Computed values

monoclinic Ca₃Ce₂NpN₆ (C2/m) by DFT-r2SCAN → sizes of spin moments (with spin-orbit coupling, Np) 2.40 μB, net spin moment (with spin-orbit coupling) 2.83 μB per formula unit
monoclinic InWO₂ (C2/m) by r2SCAN+U → sizes of spin moments (with spin-orbit coupling, W) 1.40 μB
CoPt3 (Imm2) by DFT-r2SCAN → sizes of spin moments (with spin-orbit coupling, Co) 2.28 μB, sizes of spin moments (with spin-orbit coupling, Pt) 0.33 μB, net spin moment (with spin-orbit coupling) 3.14 μB per formula unit
monoclinic CuPuBr₆ (C2/m) by r2SCAN+rVV10 → sizes of spin moments (with spin-orbit coupling, Cu) 0.49 μB, sizes of spin moments (with spin-orbit coupling, Pu) 3.87 μB, net spin moment (with spin-orbit coupling) 2.89 μB per formula unit
monoclinic FeTh₂Se₅ (C2/c) by DFT-r2SCAN → sizes of spin moments (with spin-orbit coupling, Fe) 3.40 μB
tetragonal RaVSi₂O₇ (I4/mmm) by r2SCAN+U → sizes of spin moments (with spin-orbit coupling, V) 0.70 μB
tetragonal Ta₂Co₂Rh (P4/mbm) by DFT-r2SCAN → sizes of spin moments (with spin-orbit coupling, Co) 0.57 μB
cubic TiCoIrSn (F4̄3m) by DFT-r2SCAN → sizes of spin moments (with spin-orbit coupling, Co) 1.71 μB, sizes of spin moments (with spin-orbit coupling, Ir) 0.21 μB, net spin moment (with spin-orbit coupling) 1.99 μB per formula unit
MnTa2NbS8 (Pmm2) by r2SCAN+rVV10 → sizes of spin moments (with spin-orbit coupling, Mn) 2.52 μB, sizes of spin moments (with spin-orbit coupling, Nb) 0.06 μB, net spin moment (with spin-orbit coupling) 0.00 μB per formula unit
orthorhombic NaScNp₂O₈ (Cmmm) by r2SCAN+U → sizes of spin moments (with spin-orbit coupling, Np) 0.88 μB
tetragonal Cr₂MnPt₉ (P4/mmm) by DFT-r2SCAN → sizes of spin moments (with spin-orbit coupling, Cr) 3.13 μB, sizes of spin moments (with spin-orbit coupling, Mn) 4.09 μB
NpFe (Fd-3m) by DFT-r2SCAN → sizes of spin moments (with spin-orbit coupling, Np) 2.77 μB, sizes of spin moments (with spin-orbit coupling, Fe) 2.35 μB, net spin moment (with spin-orbit coupling) 0.96 μB per formula unit
orthorhombic La₂InSn (Imma) by DFT-r2SCAN → sizes of spin moments (with spin-orbit coupling, La) 0.16 μB
L10 NiPt (P4/mmm) by DFT-r2SCAN → sizes of spin moments (with spin-orbit coupling, Ni) 0.93 μB, sizes of spin moments (with spin-orbit coupling, Pt) 0.38 μB, net spin moment (with spin-orbit coupling) 1.23 μB per formula unit
Rb2SrU2O7 (I4/mmm) by r2SCAN+U → sizes of spin moments (with spin-orbit coupling, U) 0.80 μB
ReF5 (C2/c) by r2SCAN+rVV10 → sizes of spin moments (with spin-orbit coupling, Re) 0.81 μB
cubic Cs₂TlMnBr₆ (Fm3̄m) by r2SCAN+U+rVV10 → sizes of spin moments (with spin-orbit coupling, Mn) 4.37 μB
trigonal CsPbMn₂Cl₈ (P3̄) by r2SCAN+U+rVV10 → sizes of spin moments (with spin-orbit coupling, Mn) 4.18 μB, net spin moment (with spin-orbit coupling) 9.00 μB per formula unit
Rb2PbNiF6 (Fm-3m) by r2SCAN+U → sizes of spin moments (with spin-orbit coupling, Ni) 1.74 μB
monoclinic Tl₂PuO₂F₄ (C2/m) by DFT-r2SCAN → sizes of spin moments (with spin-orbit coupling, Pu) 1.53 μB, net spin moment (with spin-orbit coupling) 1.87 μB per formula unit
monoclinic CoTa₂S₆ (C2/m) by r2SCAN+rVV10 → sizes of spin moments (with spin-orbit coupling, Co) 1.00 μB
orthorhombic CaV₃Sb₄ (Fmmm) by DFT-r2SCAN → sizes of spin moments (with spin-orbit coupling, V) 1.73 μB
Ac3NpO6Cl3 (P63/m) by DFT-r2SCAN → sizes of spin moments (with spin-orbit coupling, Np) 0.96 μB
trigonal Zn₂MnTe₃ (P3m1) by r2SCAN+rVV10 → sizes of spin moments (with spin-orbit coupling, Mn) 4.31 μB
tetragonal Co₂Pt₉Cu (P4/mmm) by DFT-r2SCAN → sizes of spin moments (with spin-orbit coupling, Co) 2.30 μB
monoclinic Yb₆Cl₁₃ (C2/c) by DFT-r2SCAN → sizes of spin moments (with spin-orbit coupling, Yb) 0.08 μB, net spin moment (with spin-orbit coupling) 0.49 μB per formula unit
ZnMnSnF6 (P-31c) by r2SCAN+U → sizes of spin moments (with spin-orbit coupling, Mn) 4.27 μB, net spin moment (with spin-orbit coupling) 5.00 μB per formula unit
monoclinic Tl₂Np₂TiS₆ (C2/m) by r2SCAN+rVV10 → sizes of spin moments (with spin-orbit coupling, Np) 3.31 μB, sizes of spin moments (with spin-orbit coupling, Ti) 0.44 μB, net spin moment (with spin-orbit coupling) 7.73 μB per formula unit
NbNi4Ir (F-43m) by DFT-r2SCAN → sizes of spin moments (with spin-orbit coupling, Ni) 0.42 μB, sizes of spin moments (with spin-orbit coupling, Ir) 0.27 μB, net spin moment (with spin-orbit coupling) 1.67 μB per formula unit
Na3Ce2AcS6 (C2/m) by r2SCAN+rVV10 → sizes of spin moments (with spin-orbit coupling, Ce) 0.98 μB
BaOs2O8 (C2/m) by r2SCAN+rVV10 → sizes of spin moments (with spin-orbit coupling, Os) 0.27 μB
RhCmO3 (Pnma) by DFT-r2SCAN → sizes of spin moments (with spin-orbit coupling, Cm) 6.14 μB